## Ca(N3)2 (calcium azide) (C2/m, #12)
r2SCAN results
magnetic moment: 0.0 Bohr magnetons per atom

## LiScMn2O4 (Pmmm)
PBE results
magnetic moment: 0.0 Bohr magnetons per atom

## MoMnN2 (P6_3/mmc, #194)
r2SCAN results
magnetic moment: 0.0 Bohr magnetons per atom

## BiInO3 (bismuth indate) (Pnma, #62)
r2SCAN results
magnetic moment: 0.0 Bohr magnetons per atom

## Ir2MgLi3Sb2 (I-42d, #122)
PBE results
magnetic moment: 0.0 Bohr magnetons per atom

## PbHg4Mg3 (P4/mmm, #123)
PBEsol results
magnetic moment: 0.0 Bohr magnetons per atom

## MnPoO3 (Pnma, #62)
r2SCAN+U results
magnetic moment: 0.0 Bohr magnetons per atom

## Tl2AuNbO4 (C2/m)
r2SCAN+rVV10 results
magnetic moment: 0.0 Bohr magnetons per atom

## 6H-Ta2SrBa3O9
r2SCAN+rVV10 results
magnetic moment: 0.0 Bohr magnetons per atom

## Fe2BeSe4 (I-4, #82)
r2SCAN+rVV10 results
magnetic moment: 0.0 Bohr magnetons per atom

## LiLaTi2O6 (Cmmm)
r2SCAN results
magnetic moment: 0.0 Bohr magnetons per atom

## Rb2PbO2F2 (Pbam)
r2SCAN results
magnetic moment: 0.0 Bohr magnetons per atom

## TaAuTl2Te4 (I-42m, #121)
r2SCAN+rVV10 results
magnetic moment: 0.0 Bohr magnetons per atom

## MgCaS2 (R-3m, #166)
r2SCAN+rVV10 results
magnetic moment: 0.0 Bohr magnetons per atom

## HfZnCs2Te4 (I-42m, #121)
PBE results
magnetic moment: 0.0 Bohr magnetons per atom

## CsNi(CN)2 (C2/m)
r2SCAN results
remark: the magnetic order is undecided
magnetic moment: 0.2 Bohr magnetons per atom

## Gd2BrCl3 (P3m1)
r2SCAN+rVV10 results
remark: the magnetic order is undecided
magnetic moment: 2.7 Bohr magnetons per atom

## Be2La2SiO7 (P2_1, #4)
r2SCAN results
magnetic moment: 0.0 Bohr magnetons per atom

## CdPdSb (F-43m, #216)
r2SCAN+rVV10 results
magnetic moment: 0.0 Bohr magnetons per atom

## InAsO3 (R3m, #160)
r2SCAN results
magnetic moment: 0.0 Bohr magnetons per atom

## Cu2RbAs (I4_1/amd, #141)
HSE06 results
magnetic moment: 0.0 Bohr magnetons per atom

## VK6SbTe3 (P6_3mc, #186)
r2SCAN results
remark: the magnetic order is undecided
magnetic moment: 0.2 Bohr magnetons per atom

## FeBaO2F (P4/mmm, #123)
PBE results
magnetic moment: 0.0 Bohr magnetons per atom

## Mn4As3 (I-4m2)
r2SCAN results
magnetic moment: 0.0 Bohr magnetons per atom